DFT results

DFT-PBEsol predicts that InAl2BSb4 (P3m1) has a unit cell volume of 220.3 Å³ and a number of atoms in the cell of 8.
DFT (LDA) gives NbRu$_2$ (P6$_3$/mmc, no. 194) a unit cell volume of 85.81 Å³ and a number of formula units Z of 2.